Calculated properties

According to vdW-DF2, spinel nickel germanate (under uniaxial strain of -3% in the [110] direction) has a calculated E_gap of 0.6 eV. According to hybrid DFT (HSE06), the H–Zr complex (H(i)–Zr(La)) in A-lanthanum oxide (remark: shallow levels aren't counted) has a highest stable charge state of 2 e and a lowest stable q of -2 e.